{"formula": "3R-tungsten disulfide", "xc": "PBE+D3(BJ)", "cell volume (hexagonal axes, Z = 3) [Å³]": 156.2}
{"formula": "3R-CuLaO2", "xc": "PBEsol+D3(BJ)", "volume of the unit cell (hexagonal axes) [Å³]": 209.3, "number of formula units Z": 3, "volume per atom [Å³]": 17.44}
{"formula": "GaIn3P4", "sg": "R3m", "xc": "DFT-PBEsol", "unit cell volume (hexagonal axes, 24 atoms) [Å³]": 577.5}
{"formula": "AsGaIn5PSb4", "sg": "Cm", "xc": "DFT-PBEsol", "cell volume [Å³]": 739.3, "number of formula units Z": 2}
{"formula": "BeI4KNa", "sg": "P21/m", "xc": "r2SCAN+rVV10", "volume of the unit cell (14 atoms) [Å³]": 497.4, "volume per atom [Å³]": 35.53}
{"formula": "CoZn13", "sg": "C2/m", "xc": "MACE-MPA-0 (machine-learned potential)", "unit-cell volume [Å³]": 404.7, "number of atoms in the cell": 28}
{"formula": "Pd14AuIn", "sg": "Amm2", "xc": "DFT-r2SCAN", "volume of the unit cell [Å³]": 492.2, "number of atoms in the cell": 32}
{"formula": "Al2Bi3In", "sg": "P3m1", "xc": "DFT-PBEsol", "unit cell volume [Å³]": 203.5, "number of atoms in the cell": 6, "volume per atom [Å³]": 33.92}